DFT results

Hg₂Ti (No. 191) / r2SCAN+D4 / theoretical band gap: 0.00 eV
Bi₄S₅Se (No. 12) / GW (G0W0@r2SCAN) / theoretical band gap: 1.01 eV